Computed values

At the r2SCAN+rVV10 level, CsGa3Se5 (P21/c) shows a shear modulus of 13 GPa and a Young's modulus of elasticity of 32 GPa.